DFT results

With PBEsol+DMFT, we obtain for intermetallic ZrFeRhGa (space group F-43m, No. 216) (-0.75% biaxial strain in the (001) plane) a γ of 1.608 mJ/(mol K²).

Calculations on yttrium germanide (Y2Ge3) (space group P-1, No. 2) with r2SCAN, harmonic, at constant volume yield a harmonic heat capacity at 298 K by r2SCAN of 119.5 J/(mol K).